vaterite-type BO3Y in C2/c, #15
functional: an estimate of Ce³⁺'s light (r2SCAN+U ΔSCF and a learned potential's force constants)
estimated Stokes shift of Ce³⁺: 0.20 eV
estimated width of each of Ce³⁺'s two emission bands at 300 K: 193 meV

tetragonal WO3 in P4/ncc, W vacancy
functional: r2SCAN with HSE06 band edges
remark: The perfect crystal gains by a distortion that a defect or a carrier set off in another calculation, so it is probably unstable at 0 K, and these numbers are for the undistorted form
unpaired electrons (charge +2): 0.00
unpaired electrons (charge 0): 0.00
unpaired electrons (charge -1): 1
unpaired electrons (charge -2): 2
unpaired electrons (charge -6): 0.00

AgAu4BaMg2 in R-3m, #166
functional: r2SCAN meta-GGA
unscreened plasma energy of free electrons: 4.51 eV
least unscreened plasma energy over polarisations: 2.16 eV
plasmonic quality −ε1/ε2 at 633 nm: 0.65
sunlight absorbed by an opaque piece: 31 %
daylight through a 10 nm film: 22 %
width of hyperbolic range: 0.00 eV

Nb2Ru3Sc in P4/mmm, #123
functional: r2SCAN meta-GGA
states at the Fermi level per eV per atom of its element (Sc 3d): 0.15
states at the Fermi level per eV per atom of its element (Nb 4d): 0.72
states at the Fermi level per eV per atom of its element (Ru 4d): 0.50